DFT results

Cd$_{4}$OS$_{3}$(100) surface (space group Pmn2$_{1}$, No. 31), Cd termination above 2 S, from the bulk band edges by r²SCAN → CBM depth below vacuum 5.37 eV
BaGeSiS$_{4}$(001) surface (space group P2$_{1}$/m, No. 11), 2 S termination above BaGeSi, from the bulk band edges by r²SCAN+rVV10 → CBM depth below vacuum 2.88 eV
BaGe7P12 (space group R-3), (02-21) surface, ending in P over Ge, from the bulk band edges by r²SCAN → CBM depth below vacuum 3.90 eV
α-BaZr(PO$_{4}$)$_{2}$(001) surface, a half layer of Ba termination above O, from the bulk band edges by HSE → CBM depth below vacuum -0.69 eV
CaI$_{2}$ (calcium iodide), substitutional Br impurity at the I site in a sheet, 1/24 substitution by HISS → CBM depth below vacuum 2.28 eV
HgCdTe$_{2}$(010) surface (space group Pmn2$_{1}$, No. 31), a half layer of HgTe termination above CdTe, from the bulk band edges by r²SCAN+rVV10 → CBM depth below vacuum 5.21 eV
CdS (cadmium sulfide) (space group R3m, No. 160), (10-14) facet, S termination above Cd, from the bulk band edges by r²SCAN+rVV10 → CBM depth below vacuum 4.41 eV; vs measured: CdS (P63mc): surface electron affinity = 4.5 eV (approximate value)
RuIn$_{3}$(001) surface (space group P4$_{2}$/mnm, No. 136), RuIn termination above In, from the bulk band edges by HSE → CBM depth below vacuum 3.88 eV
Hf$_{7}$TiO$_{16}$(001) surface (space group P-1, No. 2), 2 O termination above 2 Hf, 2 O, 2 O, 2 Hf and 2 O, from the bulk band edges by HSE → CBM depth below vacuum 2.92 eV
Zn(N$_{3}$)$_{2}$ (zinc azide) (space group P2$_{1}$/c, No. 14), (010) facet, N termination above N, from the bulk band edges by r²SCAN+rVV10 → CBM depth below vacuum 3.50 eV
Fe(IO$_{3}$)$_{3}$ (iron(III) iodate) (space group P6$_{3}$, No. 173), (11-20) facet, a half layer of Fe termination above O, from the bulk band edges by r²SCAN → CBM depth below vacuum 5.54 eV
ScIn$_{3}$GaN$_{5}$(100) surface (space group Imm2, No. 44), 6.9 Å slab by r²SCAN+D3(BJ)-ATM (remark: doubtful: the cells may differ in a second way, such as a distortion that only some of them made, so their differences needn't come from the stated change) → CBM depth below vacuum 4.30 eV
Sr$_{3}$In$_{2}$O$_{6}$(101) surface (space group I4/mmm, No. 139), InO termination above O, from the bulk band edges by r²SCAN → CBM depth below vacuum 3.03 eV
CsNiF3 (space group R-3m), (10-10) surface, ending in CsF0.5 (out of Cs3Ni3F) over half a plane of F, 0.5 F (out of 2 F), half a plane of F, Cs2Ni1.5F (out of Cs3Ni3F), F, half a plane of F, 1.5 F (out of 2 F), 2 F, half a plane of F, Cs2.5Ni3F (out of Cs3Ni3F) and F, from the bulk band edges by r²SCAN+U → CBM depth below vacuum 1.00 eV
NaHF$_{2}$ (sodium bifluoride) (space group Pnnm, No. 58), (001) facet, 8.6 Å slab by DFT-LDA → CBM depth below vacuum 1.81 eV
scheelite strontium tungstate(112) surface, O termination above O, from the bulk band edges by HSE → CBM depth below vacuum 2.39 eV